DFT results

Au3Rh [Pm-3m] was studied in PBEsol+DMFT, where its linear specific heat coefficient γ equals 9.512 mJ/(mol K²). Within PBEsol+DMFT, BaCoAuP [P4/nmm] is found to have a linear specific heat coefficient γ of 12.180 mJ/(mol K²). Sc2NiAl3 [R-3m] was studied in PBEsol+DMFT, where its linear specific heat coefficient γ equals 10.836 mJ/(mol K²). Fe3NiSi4 [R3] (at 5 GPa) was studied in PBEsol+DMFT, where its linear specific heat coefficient γ equals 33.488 mJ/(mol K²). Within PBEsol+DMFT, Nb3RhCo4Ir4 [P2/m] is found to have a linear specific heat coefficient γ of 23.66 mJ/(mol K²). K2VI5Br [I4mm] was studied in PBEsol+DMFT, where its linear specific heat coefficient γ equals 91.71 mJ/(mol K²). RuCo2Ni [Cm] (at 16 GPa) was studied in PBEsol+DMFT, where its linear specific heat coefficient γ equals 28.960 mJ/(mol K²). Mg4NiPtS8 [C2/m] (+1.6% [100] uniaxial strain) was studied in PBEsol+DMFT, where its linear specific heat coefficient γ equals 9.65 mJ/(mol K²). Within PBEsol+DMFT, IrCoAl2 [P4/mmm] (+3% (001) biaxial strain, out-of-plane dimension fixed) is found to have a linear specific heat coefficient γ of 7.328 mJ/(mol K²). V2CSb [P63/mmc] (+1.5% isotropic strain within the (0001) plane) was studied in PBEsol+DMFT, where its linear specific heat coefficient γ equals 13.072 mJ/(mol K²). Within PBEsol+DMFT, V2W4C3N3 [P3m1] is found to have a linear specific heat coefficient γ of 7.82 mJ/(mol K²). LaCo3Cu2 [P6/mmm] was studied in PBEsol+DMFT, where its linear specific heat coefficient γ equals 125.64 mJ/(mol K²). Rh2AgSn4 (10-11) [R-3m] (7.3 Å thick layer) was studied in PBEsol+DMFT, where its linear specific heat coefficient γ equals 8.442 mJ/(mol K²). Within PBEsol+DMFT, RhGa [P213] (remark: doubtful: the average over energy may be far from the value at the Fermi level itself, and can even change the other way) is found to have a linear specific heat coefficient γ of 0.800 mJ/(mol K²). Co3Si2Ge [P-3m1] was studied in PBEsol+DMFT, where its linear specific heat coefficient γ equals 21.828 mJ/(mol K²). Within PBEsol+DMFT, a slab cut parallel to the (110) plane of VMnAl2 (~12 Å thick) is found to have a linear specific heat coefficient γ of 13.436 mJ/(mol K²). Within PBEsol+DMFT, RhGa4 [P-421c] is found to have a linear specific heat coefficient γ of 3.630 mJ/(mol K²). Ta2Pd [P4/nmm] (applied [001]–[100] shear of +2.25%) was studied in PBEsol+DMFT, where its linear specific heat coefficient γ equals 5.577 mJ/(mol K²). ScRhPtSn [I-4m2] was studied in PBEsol+DMFT, where its linear specific heat coefficient γ equals 3.088 mJ/(mol K²). Within PBEsol+DMFT, IrRh2Al3 [Cmmm] is found to have a linear specific heat coefficient γ of 4.476 mJ/(mol K²). Within PBEsol+DMFT, MoCo [Pmma] is found to have a linear specific heat coefficient γ of 5.208 mJ/(mol K²). Within PBEsol+DMFT, ScNi2Zn [Immm] is found to have a linear specific heat coefficient γ of 7.932 mJ/(mol K²). Within PBEsol+DMFT, Mo2Ge3 [I4/mmm] is found to have a linear specific heat coefficient γ of 7.505 mJ/(mol K²). Within PBEsol+DMFT, NiAu2Zn [Fm-3m] is found to have a linear specific heat coefficient γ of 6.972 mJ/(mol K²).